We ran r²SCAN on TlV3O8 [P21/m] (at T = 300 K) and found that its 50% quantile of the κL-weighted phonon frequency distribution for a 100 nm grain size is 133 cm^-1 and its 90% quantile of the κL-weighted phonon frequency distribution for a 100 nm grain size is 513 cm^-1. When Co2Fe7 [P-31m] is calculated with LAK, the D(E) averaged from about 0.2 eV below to about 0.2 eV above EF is 1.513 states/eV per atom. We ran r²SCAN on LiAgI2 [P3m1] and found that its formation energy from the elements is -0.85 eV/atom. When La8CoSn2 [C2/m] is calculated with r²SCAN, the elastic constant C44 is 14.8 GPa, the elastic constant C55 is 16.1 GPa, the elastic constant C66 is 16.7 GPa, the elastic constant C15 is -8.3 GPa, the elastic constant C25 is 3.5 GPa and the elastic constant C35 is -7.3 GPa. We ran r²SCAN on In2Sn7 [P-31m] and found that its Drude plasma frequency is 9.02 eV, its √⟨v_F²⟩ is 13.3 ×10⁵ m/s, its ρ0 × λ is 8.43 ×10⁻¹⁶ Ω m², its minimum plasma frequency is 8.30 eV, its maximum plasma energy ħω_p is 9.36 eV and its resistivity × MFP along the best axis is 7.93 ×10⁻¹⁶ Ω m². When a-(ZnO)0.624(In2O3)0.127(SnO2)0.22(Ga2O3)0.029 is calculated with r²SCAN+rVV10 (remark: a learned potential made the glass; this method failed its lab check; its conductivities tend to be low), the thermal conductivity at room temperature from Allen-Feldman theory is 0.794 W/(m K) and the Dth at room temperature is 0.304 mm²/s. When Nb2Pd [I4/mcm] is calculated with LDA, the D(E) averaged from about 0.2 eV below to about 0.2 eV above EF is 1.138 states/eV per atom. When an orthorhombic Co2Si(001)/cubic CaSe(100) stack is calculated with r²SCAN+rVV10, the minimum atom–atom distance between film and substrate is 2.47 Å and the interface dipole barrier is 1.65 eV. We ran r²SCAN on magnesium orthosilicate [Cmc21] (at T = 300 K) and found that its median group velocity of heat-carrying phonons along the direction of highest thermal conductivity is 4.0 km/s and its median phonon lifetime (heat-carrying modes, κ_max direction) is 1.4 ps. We ran r²SCAN+rVV10 on AuAsS [Pca21] (at T = 300 K) and found that its κph is 13 W/(m K), its isotopically pure lattice thermal conductivity is 13 W/(m K), its lattice thermal conductivity at a crystallite size of 100 nm is 6.2 W/(m K), its phononic thermal diffusivity is 7.5 mm²/s, its CV is 1.75 MJ/(m³ K) and its heat-capacity-weighted anharmonic linewidth (% of frequency) is 0.79. We ran r²SCAN+rVV10 on Cs3Pm2TbSe6 [C2/m] and found that its shortest Tb–Se bond length is 2.90 Å, its shortest Pm–Se bond length is 2.95 Å and its shortest Cs–Se bond length is 3.56 Å. When LuTa7O19 [P-6c2] is calculated with r²SCAN, the highest thickness-shear piezoelectric coupling K² is 0.1 %, the maximum effective transverse piezoelectric coefficient e31,f is 0.11 C m⁻² and the highest figure of merit for piezoelectric energy harvesting is 0.05 GPa. We ran r²SCAN+rVV10 on C30H26F8N4O2 [P-1] and found that its convex hull distance ΔE_hull is 325 meV/atom, its atomization energy per atom is 4.95 eV/atom and its mass density is 1.64 g/cm^3. When V_Se in La3YSe6 [P21/c] (4e (0.26, 0.68, 0.08)) is calculated with r²SCAN+rVV10 with HSE06 band edges, the zero-phonon line for hole capture in charge state +1 is 1.65 eV, the relaxation energy E_rel (hole capture, initial charge +1) is 0.57 eV, the average phonon energy for hole capture in charge state +1 is 16 meV, the classical activation energy for non-radiative capture of a hole by the defect with charge +1 is 0.50 eV, the PL peak position for radiative hole capture by the +1 charge state is 1.08 eV and the 300 K emission peak width (FWHM) for capture of a VBM hole by the +1 charge state is 0.41 eV. We ran r²SCAN on RbBa(NH2)3 [C2/c] and found that its pressure derivative of the band gap is 131 meV/GPa, its calculated hydrostatic deformation potential of the gap (dE_g/dlnV) is -2.11 eV, its calculated direct band gap deformation potential ∂Eg,dir/∂ln V is -2.30 eV and its bulk modulus is 16.2 GPa. We ran r²SCAN+rVV10 on CsNaZn2Br6 [C2/c] and found that its volume per atom is 36.5 Å^3/atom.